Computed values

At the HSE06 level, F on the O site adjacent to La on the Hf site (FO–LaHf) in o-HfO2 (No. 29) shows a pairing energy for EF at midgap (isolated defects minus complex) of 0.37 eV and a pairing energy for neutral defects (isolated defects minus complex) of 5.27 eV.
At the HSE06 level, F on the O site adjacent to the Hf vacancy (FO–VHf) in HfZrO4 (hafnium zirconium oxide) (No. 7) (an ordered alloy) (remark: F_O–v_Hf can rearrange into a lower defect; v_Hf can rearrange into a lower defect) shows a pairing energy for F(O)[+1] + V(Hf)[-4] ⇌ (F(O)-V(Hf))[-3] (isolated defects minus complex) of 1.55 eV.
At the HSE06 level, a Si-on-C antisite adjacent to a native C interstitial (Si(C)–C(i)) in 4H-SiC (remark: Si_C–C_i(+2) has rearranged away from the named sites) shows a pairing energy for EF at midgap (isolated defects minus complex) of 2.66 eV.
At the r2SCAN level, Al on the Zr site adjacent to Cl on the O site (AlZr–ClO) in monoclinic ZrO2 shows a pairing energy for Al(Zr)[-1] + Cl(O)[+1] ⇌ (Al(Zr)-Cl(O))[0] (isolated defects minus complex) of 1.65 eV.
At the HSE06 level, Al on the Zn site adjacent to Al on the Zn site (AlZn–AlZn) in monoclinic InGaZnO4 (indium gallium zinc oxide) (No. 10) (an ordered alloy) shows a pairing energy for Al(Zn)[+1] + Al(Zn)[+1] ⇌ (Al(Zn)-Al(Zn))[+2] (isolated defects minus complex) of -0.44 eV.
At the HSE06 level, Si on Al's site next to Zr on Al's site in wurtzite AlN (P63mc) (remark: the host may rearrange around Si_Al–Zr_Al(-2)) shows a pairing energy for Si(Al)[-1] + Zr(Al)[-1] ⇌ (Si(Al)-Zr(Al))[-2] (isolated defects minus complex) of 1.48 eV.
According to PBE0, B on the Si site adjacent to the O vacancy (BSi–VO) in zircon-type HfSiO4 has a pairing energy for B(Si)[0] + V(O)[+2] ⇌ (B(Si)-V(O))[+2] (isolated defects minus complex) of 1.99 eV, a pairing energy for B(Si)[-1] + V(O)[+2] ⇌ (B(Si)-V(O))[+1] (isolated defects minus complex) of 3.02 eV, a pairing energy for B(Si)[-1] + V(O)[+1] ⇌ (B(Si)-V(O))[0] (isolated defects minus complex) of 1.76 eV and a pairing energy for B(Si)[-1] + V(O)[0] ⇌ (B(Si)-V(O))[-1] (isolated defects minus complex) of -0.81 eV.
At the PBE0 level, B on the Si site adjacent to Mg on the Si site (BSi–MgSi) in β-Si3N4 (No. 176) shows a pairing energy for B(Si)[0] + Mg(Si)[0] ⇌ (B(Si)-Mg(Si))[0] (isolated defects minus complex) of 0.97 eV, a pairing energy for B(Si)[-1] + Mg(Si)[-1] ⇌ (B(Si)-Mg(Si))[-2] (isolated defects minus complex) of 0.16 eV and a pairing energy for B(Si)[-1] + Mg(Si)[-2] ⇌ (B(Si)-Mg(Si))[-3] (isolated defects minus complex) of -1.09 eV.